DFT results

Formula; Space group; System; Theory; Remark; ΔHf (EF = E_VBM + Eg/2) [eV]
AuNa2Sb; Cmcm; V_Na, in the growth that favours it most; r2SCAN+rVV10 with HSE06 band edges; -; 0.84
Bi3LaMg3; R-3; Li_Mg, in the growth that favours it most; r2SCAN+rVV10 with HSE06 band edges; -; 0.28
As2MgO8Zn2; P21/c; F_O, site 4e at 0.28 0.64 0.46, in the growth that favours it most; r2SCAN with HSE06 band edges; -; 0.84
orthorhombic lanthanum tantalate; -; Ta_i, in the growth that favours it most; r2SCAN with HSE06 band edges; "further charges may be stable; The perfect crystal gains by a distortion that a defect or a carrier set off in another calculation, so it is probably unstable at 0 K, and these numbers are for the undistorted form"; -4.86
Cd3HgTe4; I-42m; In_Cd, site 2b at 0 0 0.5, in the growth that favours it most; r2SCAN+rVV10 with HSE06 band edges; -; -0.01
scandium(III) telluride; Fddd; Zn_Sc, site 16g at 0.12 0.12 0.04, in the growth that favours it most; r2SCAN+rVV10 with HSE06 band edges; -; 0.76
GeO6SbSc; P42nm; Ge_Sc, in the growth that favours it most; r2SCAN with HSE06 band edges; further charges may be stable; -0.57
Ga3AlO6; R-3; Cl on O's site, site 18f at 0.01 0.7 0.12, in the growth that favours it most; r2SCAN with HSE06 band edges; -; 2.12
Aurivillius-phase SrBi2Ta2O9; Cmc21; Sr vacancy, in the growth that favours it most; r2SCAN with HSE06 band edges; further charges may be stable; 1.13
KP3Si2; C2/c; Cr_Si, site 8f at 0.22 0.44 0.63, in the growth that favours it most; r2SCAN with HSE06 band edges; further charges may be stable; 1.51
hafnium(IV) nitride; C2/m; V_N, site 4i at 0.15 0 0.34, in the growth that favours it most; r2SCAN with HSE06 band edges; further charges may be stable; -0.08
Ba4B2ON4; Cmce; N on B's site, in the growth that favours it most; r2SCAN with HSE06 band edges; further charges may be stable; 1.44
GeO6Si2; C2/c; H_i, in the growth that favours it most; r2SCAN with HSE06 band edges; -; 1.06
As2Se2S; C2/m; N on Se's site, site 4i at 0.27 0 0.33, in the growth that favours it most; r2SCAN+rVV10 with HSE06 band edges; further charges may be stable; 2.23
CdMgTe2; Pmn21; Mg_Cd, in the growth that favours it most; r2SCAN+rVV10 with HSE06 band edges; -; -0.01
CdSe5Zn4; I-4m2; Al_Zn, site 4e at 0 0 0.39, in the growth that favours it most; r2SCAN with HSE06 band edges; -; -0.35
germanium disulfide; I-42d; O_S, in the growth that favours it most; r2SCAN with HSE06 band edges; further charges may be stable; 0.45
Bi2O2(SO4); C2/c; Ni on Bi's site, in the growth that favours it most; r2SCAN with HSE06 band edges; further charges may be stable; 1.17
ZrCuSiAs-type AsLaOZn; -; La_Zn, in the growth that favours it most; r2SCAN with HSE06 band edges; -; 2.60
zinc oxide; P63mc; V_Zn, site 2b at 1/3 2/3 0.83, in the growth that favours it most; r2SCAN with HSE06 band edges; further charges may be stable; 3.79
M-terbium tantalate; -; Zr_Tb, in the growth that favours it most; r2SCAN with HSE06 band edges; -; -0.98
Mg4O9Sb2; P-3c1; Mg_i, in the growth that favours it most; r2SCAN with HSE06 band edges; further charges may be stable; 0.96
AlAs8Ga7; F-43m; Si_Ga, site 4a at 0 0 0, in the growth that favours it most; r2SCAN with HSE06 band edges; further charges may be stable; 0.36
AsSbSe3; Pnma; Se_Sb, in the growth that favours it most; r2SCAN+rVV10 with HSE06 band edges; -; 0.85
alpha-zirconium diiodide; P21/m; Te_I, site 2e at 0.95 0.25 0.65, in the growth that favours it most; r2SCAN+rVV10 with HSE06 band edges; -; 0.44
PdS6Ta2; C2/m; S_i, in the growth that favours it most; r2SCAN+rVV10 with HSE06 band edges; further charges may be stable; 1.50
Cd4BeS5; I-4; interstitial Be, in the growth that favours it most; r2SCAN with HSE06 band edges; further charges may be stable; 0.94
BaCuTe3Y; Cmcm; V_Te, site 8f at 0 0.36 0.56, in the growth that favours it most; r2SCAN+rVV10 with HSE06 band edges; further charges may be stable; 2.66
strontium nitride fluoride; Fd-3m; V_Sr, in the growth that favours it most; r2SCAN with HSE06 band edges; -; 3.20
Ba2C2F3O6Y; Pbcn; Cl_O, site 8d at 0.09 0.48 0.89, in the growth that favours it most; r2SCAN with HSE06 band edges; further charges may be stable; 3.53
Mg2P4SiSn; I-4; V_Mg, site 2c at 0 0.5 0.25, in the growth that favours it most; r2SCAN with HSE06 band edges; further charges may be stable; 2.52
Li2MgSi; P-43m; Cu_Mg, site 3c at 0 0.5 0.5, in the growth that favours it most; r2SCAN with HSE06 band edges; -; 0.50